Simulation summary

formula  symmetry  functional  lattice vibrational entropy at 50 K [J/(mol K)]  lattice vibrational entropy at 100 K [J/(mol K)]  lattice vibrational entropy at 200 K [J/(mol K)]  lattice vibrational entropy at 298 K [J/(mol K)]  lattice vibrational entropy at 600 K [J/(mol K)]  lattice vibrational entropy at 1000 K [J/(mol K)]
La3Ni  Pnma  r2SCAN  51.2  107.6  172.8  212.0  281.2  332.0
tetragonal ordered Hg$_{0.5}$Cd$_{0.5}$Te  I$\bar{4}$2d  r2SCAN+rVV10  26.6  51.4  82.8  102.2  136.6  162.0
rhombohedral LaSr$_2$SbO$_6$  R$\bar{3}$  r2SCAN  25  78  175  251  407  530
trigonal GaKPH  P3m1  r2SCAN  12.0  36.0  74.8  102.8  160.4  207.6